Calculated properties

CuAu5 (space group P-62m) by r2SCAN → resistivity times mean free path along worst axis 9.54 ×10⁻¹⁶ Ω m²